## Mg2SbI in I-42d
r2SCAN+rVV10 results
volume of the conventional unit cell: 568.6 Å³
number of atoms in the cell: 16

## antiperovskite Ti3AlC
PET-OMAD-S (machine-learned potential) results
unit cell volume: 70.97 Å³
number of formula units Z: 1
volume per atom: 14.19 Å³

## BaSrZr2Te6 in P-6m2
PET-OMat-S (machine-learned potential) results
volume of the conventional unit cell: 344.4 Å³
number of formula units Z: 1

## epsilon-gallium telluride
rev-vdW-DF2 results
cell volume (Z = 4): 247.0 Å³

## La2CuAu2 in C2/m
r2SCAN meta-GGA results
volume of the conventional unit cell (20 atoms): 493.6 Å³

## Cd4BiTeSBr in I-4m2
DFT (PBEsol) results
volume of the conventional unit cell: 406.0 Å³
number of atoms in the cell: 16

## PdSnS4 in C2/m
DFT-LDA results
unit cell volume (Z = 2): 229.7 Å³

## alpha-quartz SiO2 in P3221
BKS (force field) results
unit-cell volume: 114.5 Å³
number of atoms in the cell: 9

## Ba2Rh2Zn3 in C2/m
r2SCAN meta-GGA results
volume of the conventional unit cell: 317.5 Å³
number of atoms in the cell: 14

## Zr4GaB in P4/mcc
PET-OMAD-S (machine-learned potential) results
cell volume V (Z = 2): 213.7 Å³

## AlInP2 in Cm
GFN1-xTB (tight binding) results
conventional cell volume: 569.8 Å³
number of formula units Z: 6

## MgHgZnSe3 in P3m1
AM05 results
unit cell volume: 156.3 Å³
number of formula units Z: 1
volume per atom: 26.04 Å³

## YPt2Al in R-3m
optB88-vdW results
unit cell volume (hexagonal axes, Z = 3): 230.4 Å³
volume per atom: 19.20 Å³

## diuranium oxide phosphate in Cmce
r2SCAN+U results
unit-cell volume: 821.6 Å³
number of atoms in the cell: 52

## FePdAl2 in P4/mmm
r2SCAN-L results
cell volume V (4 atoms): 51.20 Å³

## Al2GeO5 in C2/c
HSE06 hybrid DFT results
unit cell volume (32 atoms): 287.4 Å³